Simulation summary

| formula | symmetry | functional | remark | result |
|---|---|---|---|---|
| Ni5V(PO4)6 | R3 | r2SCAN+U | - | total spin moment 0.00 μB per formula unit |
| AgRu9Fe2 | P4/mmm | rMS-RPBEl | another spin order may be lower | magnetic moment 0.88 μB/formula unit |
| Cu2CrNb2S6 | P-3m1 | r2SCAN+rVV10 | the magnetic order is undecided | net magnetic moment per f.u. 3.11 μB |
| NiGaSbS4 | P2/m | r2SCAN+rVV10 | - | net magnetic moment 0.00 μB per formula unit |
| CuY2NaGe2 | Pmc21 | DFT (PBEsol) | - | total magnetic moment 0.00 μB per formula unit |
| Sn2Ir11RhSc2B2 | Pmm2 | DFT (r2SCAN) | - | magnetic moment 0.00 μB/formula unit |
| InAsSe | P-1 | r2SCAN+rVV10 | - | magnetic moment 0.00 μB/formula unit |
| C10H2CuF12O4 | P-1 | rVV10 | - | magnetic moment 1.00 μB/formula unit |
| Al4Ni2RuMn | P4/mmm | DFT (r2SCAN) | another spin order may be lower | total spin moment 2.69 μB/formula unit |
| AcBC2N2 | P-1 | DFT (r2SCAN) | - | net moment 0.00 μB/formula unit |
| CaBaH4 | Pmc21 | rev-vdW-DF2 | - | magnetic moment 0.00 μB per formula unit |
| Pd6ThCa | Fm-3m | DFT (r2SCAN) | - | net magnetic moment per f.u. 0.00 μB |